RuCu2Al2 in I4/mmm by r2SCAN meta-GGA -> volume of the unit cell (Z = 2) 127.3 Å³
TaHfN2 in P-6m2 by GGA-PBE -> volume of the unit cell (Z = 1) 44.69 Å³
Na2Ge2Se5 in Cmcm by GGA-PBEsol -> volume of the unit cell (Z = 8) 1956 Å³, volume per atom 27.17 Å³
BeHg3Se2Te2 in Pmm2 by TM -> volume of the unit cell (8 atoms) 227.0 Å³
AuCsTe in Pmma by GGA-PBEsol -> volume of the unit cell 231.3 Å³, number of formula units Z 2
AgAuNi2Sb4 in P2/m by r2SCAN meta-GGA -> volume of the unit cell 163.6 Å³, number of atoms in the cell 8
Pd2Si in Fm-3m by MACE-MPA-0 (machine-learned potential) -> volume of the unit cell (Z = 4) 188.4 Å³
CaZn in Pm-3m by r2SCAN meta-GGA -> volume of the unit cell 48.73 Å³, number of atoms in the cell 2
AlNb4 in Fmmm by r2SCAN meta-GGA -> volume of the unit cell (20 atoms) 351.0 Å³
hexagonal HgO by r2SCAN+rVV10 -> volume of the unit cell (6 atoms) 96.24 Å³, volume per atom 16.04 Å³
FeCaOTe in Cmcm by MACE-MPA-0 (machine-learned potential) -> volume of the unit cell 336.3 Å³, number of atoms in the cell 16
InGa5NSb5 in Pmm2 by PET-OMat-S (machine-learned potential) -> volume of the unit cell 325.9 Å³, number of atoms in the cell 12, volume per atom 27.16 Å³
Al4CoPtRh2 in R-3m by GGA-PBEsol -> volume of the unit cell (hexagonal axes, Z = 3) 312.4 Å³
Hg3NI3 in Pm by GGA-PBEsol -> volume of the unit cell (7 atoms) 211.6 Å³
AlV5 in C2/m by HSE06 hybrid DFT -> volume of the unit cell 161.7 Å³, number of atoms in the cell 12
Ni5CoFe2 in P4/mmm by GGA-PBEsol -> volume of the unit cell (Z = 1) 84.79 Å³